First-principles data

Q: What does PBEsol+SOC give for SrYIr4 (F-43m)?
A: The density of states within about 0.2 eV of the Fermi level is 0.923 states/eV per atom.

Q: What does r2SCAN meta-GGA give for BaO2 (No. 15)?
A: The elastic constant (C44) is 33.4 GPa, the elastic constant (C55) is 33.1 GPa, the elastic constant (C66) is 39.1 GPa, the elastic constant (C15) is -14.7 GPa, the elastic constant (C25) is 0.3 GPa and the elastic constant (C35) is -7.1 GPa.

Q: What does GGA-PBEsol give for ZrPdNiSn (F-43m)?
A: The elastic constant C44 is 64.11 GPa and the Poisson's ratio (Hill average) is 0.411.

Task: estimate the r2SCAN+U+rVV10 result for Br8Mg3V (No. 166).
Answer: energy of formation -1.58 eV per atom

Task: estimate the r2SCAN+U result for Cs2Mn(CO3)2 (R-3m).
Answer: volume 15.8 Å³ per atom

Task: estimate the r2SCAN meta-GGA result for La2O6RhZn (No. 14).
Answer: energy above hull 0.0 meV/atom, cohesive energy 5.69 eV/atom and density 7.23 g/cm³

Task: estimate the r2SCAN meta-GGA result for CuO6Pt2Sc (No. 3).
Answer: density 8.82 g/cm³, energy above competing phases 62 meV/atom and cohesive energy 5.06 eV/atom

Task: estimate the GGA-PBEsol result for B2NP (No. 31).
Answer: calculated band gap 0.17 eV

Task: estimate the r2SCAN+rVV10 with HSE06 band edges result for interstitial Si in Al2SiTe (I-42d) (in the growth that favours it most).
Answer: formation energy with Fermi level at valence band top (charge +3) 2.21 eV, formation energy with Fermi level at valence band top (charge +2) 1.52 eV, formation energy with Fermi level at valence band top (charge +1) 2.14 eV and formation energy with Fermi level at valence band top (charge 0) 3.10 eV

Q: What does HSE06 hybrid DFT give for AgCa2O6Pu (No. 12)?
A: The calculated band gap is 1.63 eV.

Task: estimate the r2SCAN meta-GGA result for As2CaMg2Pd2 (No. 166).
Answer: permittivity at 633 nm (ε1) 2.7 and permittivity at 633 nm (ε2) 11

Task: estimate the HSE06 hybrid DFT result for CuFe2O14P4 (No. 14).
Answer: calculated least direct gap 3.88 eV